crystal  space group  theory  remark  absorption threshold for vertical transitions at α = 1 μm⁻¹ [eV]  theoretical absorption onset energy minus bandgap [eV]  absorption threshold for vertical transitions at α = 10 μm⁻¹ [eV]  direct contribution to the absorption coefficient at 589 nm [per μm]  ideal solar cell efficiency for a 0.5 μm thick absorber with direct absorption only [%]
silver lanthanum tungstate (LaAgW₂O₈)  #12  r2SCAN shifted to the HSE06 gap  -  4.65  0.18  5.24  0.00  0.0
bütschliite K₂Ca(CO₃)₂  -  r2SCAN shifted to the HSE06 gap  -  7.89  1.54  8.20  0.00  0.0
Sr2SmCu2TaO8  P4/mmm  r2SCAN shifted to the HSE06 gap  4f levels left out  3.18  0.31  3.21  0.00  2.6
SrAg₂Br₄  #12  r2SCAN+rVV10 shifted to the HSE06 gap  -  3.52  0.05  4.33  0.00  1.2
C₇H₁₃BF₃N  #11  r2SCAN+rVV10 shifted to the HSE06 gap  -  8.57  0.38  9.41  0.00  0.0
KPH2Cl8  P-1  r2SCAN+rVV10 shifted to the HSE06 gap  -  3.55  0.20  4.17  0.00  1.1
BaCuTe₂O₇  #40  r2SCAN shifted to the HSE06 gap  -  3.75  0.10  3.79  0.00  0.4
ordered LiMg₀.₅Cd₀.₅Cl₃  #146  r2SCAN shifted to the HSE06 gap  -  5.47  0.08  5.98  0.00  0.0
K₃La₃PuO₈  #166  r2SCAN shifted to the HSE06 gap  -  3.41  0.26  5.45  0.00  1.0
C15H16N2O5  P21  r2SCAN+rVV10 shifted to the HSE06 gap  -  3.65  0.01  3.70  0.00  0.7
CsMnP₄O₁₂  #4  r2SCAN+U shifted to the HSE06 gap  -  4.11  0.54  4.43  0.00  0.2
Ca₂TeBr₂  #164  r2SCAN+rVV10 shifted to the HSE06 gap  -  4.08  0.68  4.15  0.00  0.0
MnPdO₄  #12  r2SCAN+U+rVV10 shifted to the HSE06 gap  -  3.21  0.44  3.38  0.00  3.0
Tl₃TeO₃F₃  #160  r2SCAN shifted to the HSE06 gap  -  4.09  0.11  4.22  0.00  0.0
PbBi6O4(PO4)4  P-1  r2SCAN shifted to the HSE06 gap + spin-orbit coupling  -  4.29  0.13  4.60  0.00  0.0
NaBaSeF  #129  r2SCAN+rVV10 shifted to the HSE06 gap  -  3.88  0.02  4.42  0.00  0.1